DFT-r2SCAN gives chromium iron sulfide (CrFe2S4) [P-1] (remark: doubtful: it includes the strain energy of another functional's geometry) a ΔHf of -0.48 eV per atom.
DFT-r2SCAN gives intermetallic Sc2ZrCu3 [P4/mmm] a ΔHf of -0.21 eV per atom.
r2SCAN+rVV10 predicts that lithium hexafluoroantimonate(V) [R-3] has a ΔHf of -2.78 eV per atom.
DFT (LDA) gives intermetallic U4WMo [P6/mmm] a ΔHf of 0.06 eV per atom.
DFT-HSE06 gives HfSbTe [C2/m] a ΔHf of -0.77 eV per atom.
DFT-r2SCAN predicts that intermetallic ZrNiAl2 [Cmcm] has a ΔHf of -0.67 eV per atom.
DFT (LDA) predicts that HfCuGeSi [P4/nmm] has a ΔHf of -0.52 eV per atom.
DFT-r2SCAN gives intermetallic Mn2Pd4InSn [R-3m] a ΔHf of -0.55 eV per atom.